DFT results

- Ag1 Cd2 In1 S4 (space group I-42m), valence-band holes: PBEsol on HSE06 bands+SOC drift mobility at 300 K 40 cm²/(V s), weighted mobility at 300 K 38 cm²/(V s), diffusion coefficient at 300 K 1.0 cm²/s, momentum relaxation time at 300 K 22 fs, acoustic branches share of resistance to nearest 5 percent 5, conductivity mass at 300 K 0.96 m_e
- Al1 Ir1 Ti1 (space group P63/mmc): r²SCAN states at Fermi level with spin-orbit coupling 0.47 per eV per atom, cohesive energy with spin-orbit coupling 5.73 eV/atom
- TaAu3 (space group P4/mmm): LDA formation energy -0.1 eV/atom
- Ba1 Ca2 Pt1 (space group Cmcm): r²SCAN width of hyperbolic range 0.00 eV, mean interband ε2 from 800 to 2500 nm 29
- Mo2 Sb1 Se2 (space group P21/m): r²SCAN volume 20 Å³/atom
- SrSn3 (space group R-3m): r²SCAN theoretical band gap 0.0 eV
- F1 Pu1 Se1 (space group P21/m): r²SCAN shifted to the HSE06 gap theoretical onset above band gap 0.48 eV, onset of direct absorption at 10 per μm 2.41 eV, direct absorption at 589 nm 0.037 per μm, efficiency of an ideal solar cell 0.5 μm thick by direct absorption 12.5 %
- Mo2 Ru1 V3 (space group Cmmm): r²SCAN product of λ and the phonons' mean square energy 235 meV², logarithmic mean energy of the phonons that couple in r2SCAN, with any correction for spin-orbit coupling 25.0 meV
- BaAg2GeSe2S2 (space group C2): HSE06 theoretical least direct gap 1.69 eV, theoretical band gap with spin-orbit coupling 1.24 eV
- Cd3 Mg1 Te4 (space group P-43m), Va_Te: HSE06 (remark: further charges may be stable) transition level above valence band (+2/0) 1.19 eV, transition level below conduction band (+2/0) 0.80 eV, transition level above valence band (0/-2) 1.94 eV, transition level below conduction band (0/-2) 0.06 eV
- Cs2 Na1 O9 P3 (space group P213): r²SCAN volume 18 Å³/atom
- BaSrPtZn (space group R3m): LDA formation energy -0.5 eV/atom